ordered VS1.5Se0.5 [No. 164] was studied in PBE+D3(BJ), where its volume of the conventional unit cell equals 205.1 Å³ and its number of atoms in the cell equals 12.

Within SOGGA11, Cu2In3Ga3P4S4 [No. 23] is found to have a volume of the conventional unit cell (32 atoms) of 689.1 Å³.

Ag2S [No. 96] was studied in LDA, where its volume of the conventional unit cell equals 225.3 Å³ and its number of atoms in the cell equals 12.

Cu8Si3Ge [No. 107] was studied in PBEsol, where its volume of the conventional unit cell equals 308.2 Å³ and its number of formula units Z equals 2.